Simulation summary

Compound, Symmetry, Case, Theory, Remark, Cleaving energy [J m⁻²]
AsSbCl3I3, "P3, No. 143", "2D form, 2 layers", MACE-MPA-0+D3(BJ) (machine-learned potential), -, 0.2
W2S3Se, Pmc21, "sheet, 2 layers", PBE+D3(BJ), -, 0.6
Sb4S3Te3, "Cm, No. 8", "2D form, 1 layer", PBE+D3(BJ), -, 0.4
BN, Fmm2, "sheet, 3 layers", rev-vdW-DF2, -, 0.4
Zr2Se3S3, "Pm, No. 6", "2D form, 1 layer", PBE+D3(BJ), -, 0.4
1T-TiSSe, -, "2D form, 1 layer", LDA, -, 0.3
HfTe5, Cmcm, "sheet, 1 layer", PBE+D3(BJ), "doubtful: the k-mesh, or the interpolation on it, may be too coarse", 0.4
1T-tin(IV) selenide, "P-3m1, No. 164", "2D form, 2 layers", optB88-vdW, -, 0.3